Compound & Symmetry & Theory & Calculated smallest direct gap [eV] \\
\hline
CaHe2ZrF6 & Fm-3m & LDA (VWN) & 6.908 \\